First-principles data

| Compound | Symmetry | Theory | Volume of the conventional unit cell (16 atoms) [Å³] | Volume per atom [Å³] |
|---|---|---|---|---|
| Cs2Mo3As3 | #187 | r2SCAN+rVV10 | 444.5 | 27.78 |